Computed values

r²SCAN predicts that MgAg6Al intermetallic (P-6m2, No. 187) has a compression modulus of 100 GPa.
r²SCAN gives Ba2Zn2SnSi (barium zinc tin silicide) (P-6m2, No. 187) a compression modulus of 44 GPa.
PET-OMAD-S (machine-learned potential) predicts that Ba4Zn2In intermetallic (R-3m, No. 166) has a compression modulus of 16 GPa.
PET-OMat-S (machine-learned potential) gives Sr6Bi3IBr2 (C2/m) a compression modulus of 19 GPa.
r2SCAN+U gives MnCrTeO6 (C2/c) a compression modulus of 149 GPa.
r²SCAN gives ScHf2Zn6 intermetallic (P6/mmm, No. 191) a compression modulus of 110 GPa.
r²SCAN gives ScFe6Sn6 intermetallic (P6/mmm, No. 191) a compression modulus of 107 GPa.
r2SCAN+rVV10 gives Cs6MgO4 (P63mc) a compression modulus of 26 GPa.